Y$_2$Al$_3$Si in R-3m | r2SCAN meta-GGA | shear modulus: 74 GPa | Young's modulus: 174 GPa
Te2O3F2 in P-1 | r2SCAN+rVV10 | shear modulus: 25 GPa | Young's modulus: 60 GPa
Ag$_9$AlS$_6$ in P1 | r2SCAN meta-GGA | shear modulus: 11.9 GPa | Young's modulus: 33.6 GPa | Poisson ratio: 0.41 | density: 6.28 g/cm³ | hydrostatic bulk modulus: 63.0 GPa | universal anisotropy index: 0.74
Sr$_2$ZnSn$_3$ in P6$_3$/mmc | r2SCAN meta-GGA | shear modulus: 28 GPa | Young's modulus: 68 GPa
Pd3Au2Zn4 in C2/m | r2SCAN meta-GGA | shear modulus: 39.4 GPa | Young's modulus: 109 GPa | Poisson ratio: 0.38 | density: 12.2 g/cm³ | hydrostatic bulk modulus: 149 GPa | universal anisotropy index: 3.1
ordered W$_{0.5}$Mo$_{0.5}$Si$_2$ in P4/mmm | r2SCAN meta-GGA | shear modulus: 202.5 GPa | Young's modulus: 468 GPa
Ti$_4$NiBi$_2$ in I4/mcm | r2SCAN meta-GGA | shear modulus: 53 GPa
TiV$_2$B in Cmcm | r2SCAN meta-GGA | shear modulus: 69.7 GPa | Young's modulus: 187 GPa | Poisson ratio: 0.34 | density: 5.47 g/cm³ | hydrostatic bulk modulus: 194 GPa | universal anisotropy index: 3.7
AgIn(SeO4)2 in C2/m | r2SCAN meta-GGA | shear modulus: 20.5 GPa | Young's modulus: 52.4 GPa | Poisson ratio: 0.28 | density: 4.82 g/cm³ | hydrostatic bulk modulus: 28.6 GPa | universal anisotropy index: 2.1
YFe in Pnma | DFT (PBEsol) | shear modulus: 35 GPa | Young's modulus: 93 GPa
ordered Hf$_{0.75}$Ti$_{0.25}$SnO$_3$ in R-3 | r2SCAN meta-GGA | shear modulus: 21 GPa | Young's modulus: 52 GPa
EuTa$_2$O$_6$ in P4/mmm | r2SCAN meta-GGA | shear modulus: 96.6 GPa | Young's modulus: 253 GPa | Poisson ratio: 0.31 | density: 8.23 g/cm³ | hydrostatic bulk modulus: 219 GPa | universal anisotropy index: 1.3
Sr$_3$Pd$_3$Zn$_8$ in Immm | r2SCAN meta-GGA | shear modulus: 25.1 GPa | Young's modulus: 64.1 GPa | Poisson ratio: 0.27 | density: 6.60 g/cm³ | hydrostatic bulk modulus: 39.5 GPa
Ta$_2$TeSe$_2$ in P2$_1$/m | r2SCAN+rVV10 | shear modulus: 49 GPa | Young's modulus: 123 GPa
ordered NiSe$_{0.5}$S$_{1.5}$ in P-3m1 | r2SCAN+rVV10 | shear modulus: 31.4 GPa | Young's modulus: 80.4 GPa | Poisson ratio: 0.28 | density: 5.00 g/cm³ | hydrostatic bulk modulus: 41.8 GPa | universal anisotropy index: 5.3
lukechangite Na$_3$Ce$_2$(CO$_3$)$_4$F | r2SCAN+U | shear modulus: 28.8 GPa | Young's modulus: 77.7 GPa | Poisson ratio: 0.35 | density: 4.00 g/cm³ | hydrostatic bulk modulus: 82.8 GPa | universal anisotropy index: 2.5